Simulation summary

Compound  Space group  Functional  Result
Br4 In1 La1  #166  r²SCAN+rVV10  ⟨V_Bader⟩(La) 21.7 Å3; ⟨V_Bader⟩(In) 29.9 Å3; ⟨V_Bader⟩(Br) 36.8 Å3
K3Os(SO2)(CN)4·H2O  #2  r²SCAN+rVV10  ⟨V_Bader⟩(K) 19.8 Å3; ⟨V_Bader⟩(Os) 13.8 Å3; ⟨V_Bader⟩(C) 10.2 Å3; ⟨V_Bader⟩(O) 18.4 Å3; ⟨V_Bader⟩(N) 21.1 Å3; ⟨V_Bader⟩(H) 2.0 Å3
Ge2 K1 Te4  #8  r²SCAN+rVV10  ⟨V_Bader⟩(K) 23.2 Å3; ⟨V_Bader⟩(Ge) 22.1 Å3; ⟨V_Bader⟩(Te) 45.6 Å3
La1 P3 Zn3  #176  DFT (r2SCAN)  ⟨V_Bader⟩(La) 21.1 Å3; ⟨V_Bader⟩(Zn) 16.1 Å3; ⟨V_Bader⟩(P) 26.5 Å3
Gd4 O7 Se3 Si2  #141  DFT (r2SCAN)  ⟨V_Bader⟩(Gd) 15.3 Å3; ⟨V_Bader⟩(Si) 2.8 Å3; ⟨V_Bader⟩(O) 13.6 Å3; ⟨V_Bader⟩(Se) 29.8 Å3
Al1 Au1 Sr1 Zn2  #44  DFT (r2SCAN)  ⟨V_Bader⟩(Sr) 18.9 Å3; ⟨V_Bader⟩(Au) 31.6 Å3; ⟨V_Bader⟩(Zn) 19.8 Å3; ⟨V_Bader⟩(Al) 13.8 Å3
Ga1 H2 Rb1  #62  DFT (r2SCAN)  ⟨V_Bader⟩(Rb) 29.1 Å3; ⟨V_Bader⟩(Ga) 21.6 Å3; ⟨V_Bader⟩(H) 14.2 Å3
C6H26As2Mn3N8S6  P-1  r²SCAN+rVV10  ⟨V_Bader⟩(Mn) 11.3 Å3; ⟨V_Bader⟩(C) 7.5 Å3; ⟨V_Bader⟩(As) 24.4 Å3; ⟨V_Bader⟩(N) 12.3 Å3; ⟨V_Bader⟩(H) 5.1 Å3; ⟨V_Bader⟩(S) 29.6 Å3
Cs2 F5 K1 O1 Ru1  #107  DFT (r2SCAN)  ⟨V_Bader⟩(Cs) 33.8 Å3; ⟨V_Bader⟩(K) 17.9 Å3; ⟨V_Bader⟩(Ru) 11.0 Å3; ⟨V_Bader⟩(O) 16.1 Å3; ⟨V_Bader⟩(F) 15.0 Å3
Ac1 K1 S4 Sn1  #11  r²SCAN+rVV10  ⟨V_Bader⟩(K) 22.0 Å3; ⟨V_Bader⟩(Ac) 24.8 Å3; ⟨V_Bader⟩(Sn) 17.5 Å3; ⟨V_Bader⟩(S) 34.3 Å3
In1 Pd7 Se2  #139  DFT (r2SCAN)  ⟨V_Bader⟩(Pd) 17.2 Å3; ⟨V_Bader⟩(In) 14.8 Å3; ⟨V_Bader⟩(Se) 16.9 Å3
Ba2 Cl8 K1 Mn1  #2  r²SCAN+U+rVV10  ⟨V_Bader⟩(K) 23.1 Å3; ⟨V_Bader⟩(Ba) 26.4 Å3; ⟨V_Bader⟩(Mn) 9.5 Å3; ⟨V_Bader⟩(Cl) 30.5 Å3
C12H12N6O2  #14  r²SCAN+rVV10  ⟨V_Bader⟩(C) 8.5 Å3; ⟨V_Bader⟩(H) 6.0 Å3; ⟨V_Bader⟩(O) 12.6 Å3; ⟨V_Bader⟩(N) 15.1 Å3
Cu1 In4 Ir1 Sr2  #38  DFT (r2SCAN)  ⟨V_Bader⟩(Sr) 19.9 Å3; ⟨V_Bader⟩(Ir) 27.9 Å3; ⟨V_Bader⟩(Cu) 19.9 Å3; ⟨V_Bader⟩(In) 26.7 Å3
Cr4 Ga1 Na1 S8  #216  DFT (r2SCAN)  ⟨V_Bader⟩(Na) 8.6 Å3; ⟨V_Bader⟩(Ga) 13.9 Å3; ⟨V_Bader⟩(Cr) 9.9 Å3; ⟨V_Bader⟩(S) 25.3 Å3
Ge2 Pd6 S1  #189  DFT (r2SCAN)  ⟨V_Bader⟩(Pd) 15.6 Å3; ⟨V_Bader⟩(Ge) 13.2 Å3; ⟨V_Bader⟩(S) 14.5 Å3
C2H8N4O4S2  #2  r²SCAN+rVV10  ⟨V_Bader⟩(C) 5.6 Å3; ⟨V_Bader⟩(H) 2.5 Å3; ⟨V_Bader⟩(O) 16.3 Å3; ⟨V_Bader⟩(N) 14.8 Å3; ⟨V_Bader⟩(S) 16.7 Å3
C8H20Br4N2Pb  #14  r²SCAN+rVV10  ⟨V_Bader⟩(N) 12.2 Å3; ⟨V_Bader⟩(H) 6.0 Å3; ⟨V_Bader⟩(Pb) 24.7 Å3; ⟨V_Bader⟩(C) 7.8 Å3; ⟨V_Bader⟩(Br) 40.5 Å3
Ba3 Pd1 Sr2  #71  DFT (r2SCAN)  ⟨V_Bader⟩(Ba) 44.7 Å3; ⟨V_Bader⟩(Sr) 71.9 Å3; ⟨V_Bader⟩(Pd) 43.7 Å3
Br8 Mg3 Tl2  #12  r²SCAN+rVV10  ⟨V_Bader⟩(Tl) 33.3 Å3; ⟨V_Bader⟩(Mg) 6.0 Å3; ⟨V_Bader⟩(Br) 38.2 Å3
Ta7Co6  R-3m  DFT (r2SCAN)  ⟨V_Bader⟩(Ta) 15.1 Å3; ⟨V_Bader⟩(Co) 13.0 Å3
CsGdTe2  R-3m  r²SCAN+rVV10  ⟨V_Bader⟩(Cs) 40.1 Å3; ⟨V_Bader⟩(Gd) 19.2 Å3; ⟨V_Bader⟩(Te) 49.4 Å3
Ba1 O4 Tc1  #88  DFT (r2SCAN)  ⟨V_Bader⟩(Ba) 23.8 Å3; ⟨V_Bader⟩(Tc) 11.6 Å3; ⟨V_Bader⟩(O) 16.3 Å3
Li1 S6 Ti3  #164  r²SCAN+rVV10  ⟨V_Bader⟩(Li) 3.4 Å3; ⟨V_Bader⟩(Ti) 8.8 Å3; ⟨V_Bader⟩(S) 24.7 Å3